Calculated properties

| formula | symmetry | method | formation energy [eV atom⁻¹] |
|---|---|---|---|
| Mg<sub>8</sub>TiSn<sub>7</sub>N<sub>16</sub> | #26 | r²SCAN | -0.61 |